First-principles data

Within PET-OMat-S (machine-learned potential), HgCsSbSe3 [#36] is found to have a unit cell volume (Z = 4) of 820.3 Å³. ordered Sn0.5Si0.5O2 [#14] was studied in DFT-PBE, where its unit cell volume (12 atoms) equals 121.7 Å³. Within DFT-PBEsol, TlRb5Cl2Br4 [#8] is found to have a cell volume V of 900.9 Å³ and a number of formula units Z of 2. Within PET-OMat-S (machine-learned potential), BiLi2NaI6 [#146] is found to have a conventional cell volume (hexagonal axes, Z = 3) of 1103 Å³ and a volume per atom of 36.78 Å³. InCuNiNb [#216] was studied in DFT-r2SCAN, where its volume of the unit cell equals 237.8 Å³, its number of formula units Z equals 4 and its volume per atom equals 14.86 Å³. Mn23ZnF48 [#1] was studied in r2SCAN+U, where its unit cell volume equals 925.9 Å³, its number of formula units Z equals 1 and its volume per atom equals 12.86 Å³. Within MACE-MPA-0 (machine-learned potential), SnTl2CaSe4 [#121] is found to have a unit cell volume of 488.8 Å³ and a number of formula units Z of 2. Within GFN1-xTB (tight binding), Al5PAs3Sb [#44] is found to have a unit cell volume of 444.4 Å³ and a number of formula units Z of 2. MoFe6Sn4 [I4/mmm] was studied in DFT-r2SCAN, where its unit cell volume (Z = 4) equals 774.8 Å³. BiLa2N [#129] was studied in optB86b-vdW, where its unit cell volume (Z = 2) equals 217.8 Å³. Al3AgTl2F12 [#166] was studied in DFT-r2SCAN, where its volume of the conventional unit cell (hexagonal axes, 54 atoms) equals 749.5 Å³. Ce3S4 [#220] was studied in DFT-PBE, where its volume of the conventional unit cell (Z = 4) equals 626.4 Å³. L12 CrPt3 [Pm-3m] was studied in DFT-r2SCAN, where its volume of the conventional unit cell equals 59.15 Å³ and its number of atoms in the cell equals 4. Within DFT-PBEsol, Ba2SrWO6 [C2/m] is found to have a unit cell volume of 310.6 Å³, a number of formula units Z of 2 and a volume per atom of 15.53 Å³. Within DFT-r2SCAN, CuRh2Hf [#123] is found to have a volume of the conventional unit cell (Z = 1) of 58.32 Å³. Within DFT-PBEsol, Au3Co2Hf3 [#189] is found to have a unit cell volume of 131.8 Å³ and a number of formula units Z of 1. Within DFT-HSE06, Al3Cu3Ni [#160] is found to have a volume of the unit cell (hexagonal axes) of 273.8 Å³ and a number of formula units Z of 3. ordered Si0.5Ge0.125Sn0.375 [#160] was studied in GFN1-xTB (tight binding), where its volume of the unit cell (hexagonal axes, 24 atoms) equals 624.0 Å³. Within EAM (force field), Ni2PtCo [#99] is found to have a cell volume (Z = 1) of 46.98 Å³. Within PBE+D3(BJ), WTaSSe3 [#156] is found to have a unit cell volume of 119.7 Å³ and a number of formula units Z of 1. AgTbTe2 [#113] was studied in DFT-PBEsol, where its unit cell volume (8 atoms) equals 228.2 Å³. Within DFT-r2SCAN, VSrO3F [#146] is found to have a unit cell volume (hexagonal axes) of 780.8 Å³, a number of formula units Z of 9 and a volume per atom of 14.46 Å³. Ga4CuMn5 [#123] was studied in DFT-PBEsol, where its unit-cell volume (Z = 1) equals 125.1 Å³. Within PBEsol+D3, CdZnSi2As4 [#82] is found to have a volume of the unit cell (16 atoms) of 354.2 Å³ and a volume per atom of 22.14 Å³.